Calculated properties

DFT (r2SCAN) run on H as an interstitial at the interface of SiO2 on Si0.75Ge0.25(001), 1.66×10¹⁴ per cm² (remark: another sort of site lies lower; an idealized interface; this method failed its lab check) finished: interfacial segregation energy relative to bulk Si₀.₇₅Ge₀.₂₅ = -0.42 eV, electron potential energy step due to the dopant, SiO₂ side minus Si₀.₇₅Ge₀.₂₅ side = 0.00 eV
DFT (r2SCAN) run on F_i at the AlN/GaN(0001) heterointerface, 2.85·10¹⁴ at./cm² finished: interfacial segregation energy relative to bulk GaN = -0.46 eV, interfacial segregation energy relative to bulk AlN = -0.18 eV, dopant energy in bulk AlN relative to bulk GaN = -0.28 eV
DFT (r2SCAN) run on F as an interstitial at the interface of TiN(001) on Si(001), 1.35×10¹⁴ per cm² (remark: the contact is strongly strained; an idealized interface; this method failed its lab check) finished: E(impurity at interface) − E(impurity in bulk Si) = -2.57 eV, interfacial segregation energy relative to bulk TiN = -5.52 eV, solute partitioning energy from silicon into TiN = 2.95 eV
DFT (r2SCAN) run on Cl_i at the NiGe(101)/Ge(111) interface, 1.79·10¹⁴ at./cm² (remark: another sort of site lies lower; a lone dopant may differ; an idealized interface; this method failed its lab check) finished: E(impurity at interface) − E(impurity in bulk Ge) = -2.55 eV, interfacial segregation energy relative to bulk NiGe = -3.88 eV, solute partitioning energy from germanium into NiGe = 1.33 eV
hybrid DFT (HSE06) run on Al in place of Si at the interface of CoSi2(111) on Si(111), type A, 1.95×10¹⁴ per cm² (remark: the contact is strongly strained; an idealized interface; the same calculation in r2SCAN failed its lab check) finished: E(impurity at interface) − E(impurity in bulk Si) = -1.61 eV, interfacial segregation energy relative to bulk CoSi₂ = -0.56 eV, solute partitioning energy from silicon into CoSi₂ = -1.05 eV